formula & space group & theory & result \\
\hline
Pb$_2$CdCl$_6$ & P$\bar{3}$1m & rev-vdW-DF2 & conventional cell volume (9 atoms) 261.9 Å³; volume per atom 29.10 Å³ \\
HfZrAu$_2$ & P4mm & LAK & conventional cell volume 82.06 Å³; number of atoms in the cell 4 \\
InAl$_3$P$_4$ & P$\bar{4}$3m & DFT-r2SCAN & cell volume V 173.2 Å³; number of formula units Z 1 \\
SrTa2H7 & Fd-3m & DFT-r2SCAN & volume of the unit cell (Z = 8) 736.8 Å³; volume per atom 9.210 Å³ \\